Simulation summary

PET-OMAD-S (machine-learned potential) predicts that Hf2CN (space group P4/mmm) has a mean linear thermal expansion coefficient at 300 K of 6.434 10⁻⁶/K, a mean Grüneisen parameter at 300 K of 1.760, a heat capacity at constant pressure at 300 K of 77.56 J/(mol K) and an entropy at 298.15 K of 83.28 J/(mol K).